First-principles data

We ran r²SCAN on LaMgPt4 in F-43m and found that its ε″ (interband, 0.5 eV) is 24, its ε″ (interband, 0.75 eV) is 33, its ε″ (interband, 1 eV) is 59, its ε″ (interband, 1.25 eV) is 39, its ε″ (interband, 1.5 eV) is 22 and its ε″ (interband, 2 eV) is 20.
We ran r²SCAN on ScMg4Zn5 in P4/mmm and found that its mean atomic volume is 17.5 Å^3/atom.
We ran r²SCAN on ZrRu2IrB in P4/mmm and found that its bulk modulus B_0 is 264 GPa.
We ran r²SCAN on SrTaAsO6 in P312 and found that its mean atomic volume is 13.5 Å^3/atom.
We ran r²SCAN on a random alloy of Hf3GeSi in P4/mbm and found that its mean atomic volume is 18.3 Å^3/atom.
When a neutral missing N atom (V_{N}) in Zr5C3N2 in R-3m (supercell size: 40 atoms) is calculated with HISS, the DOS within ~0.4 eV of E_F is 0.166 states/eV per atom.
When NbFe2Pd6 in C2/m is calculated with r²SCAN, the EFG tensor eigenvalue V_zz for Nb is -2.70 ×10²¹ V/m², the niobium electric field gradient (EFG) asymmetry parameter is 0.80, the magnitude of the Nb quadrupole coupling constant is 20.9 MHz, the frequency of the uppermost Nb NQR line is 3.29 MHz, the EFG tensor eigenvalue V_zz for Fe is -2.62 ×10²¹ V/m² and the iron electric field gradient (EFG) asymmetry parameter is 0.42.
We ran HSE on Sr2NiCuAs2 in P-6m2 and found that its bulk modulus B_0 is 66 GPa.
When Mg3Al2N4 in C2/c is calculated with r²SCAN, the ΔE_hull is 97 meV/atom, the cohesion energy is 4.64 eV atom⁻¹ and the D_calc is 3.13 g/cc. Measurements on Mg3Al2N4 (hexagonal) find a density of 3.05 g/cm³.
When HfW3Fe8 in P3m1 is calculated with r²SCAN, the Hf local moment is -0.26 μB.
We ran r²SCAN + SOC on hole transport in huntite (CaMg3(CO3)4) (remark: The holes are so heavy that they may hop rather than move in bands, which the calculation assumes) and found that its S at carrier concentration 1e+18 cm⁻³ and T = 300 K is 790 uV/K, its S at carrier concentration 1e+19 cm⁻³ and T = 300 K is 591 uV/K, its S at carrier concentration 1e+20 cm⁻³ and T = 300 K is 392 uV/K and its S at carrier concentration 1e+21 cm⁻³ and T = 300 K is 186 uV/K.
When La3ZnGe in P-1 is calculated with r²SCAN, the mean atomic volume is 29.9 Å^3/atom.
When CaBi2O3(TeO3) in R3 is calculated with r²SCAN, the ΔE_hull is 110 meV/atom, the cohesion energy is 4.20 eV atom⁻¹, the D_calc is 7.15 g/cc and the formation energy with SOC is -1.503 eV atom⁻¹.
We ran r²SCAN on NaGdGeO4 in Pnma and found that its bulk modulus B_0 is 92 GPa.
We ran r²SCAN on NaNbB2O6 in Cmc21 and found that its net spin moment is 0.00 μB per atom.
When an YCuHfS4(001) slab in Imma (top layer Cu, then 2 S, from the bulk band edges) is calculated with r²SCAN, the surface electron affinity is 4.84 eV.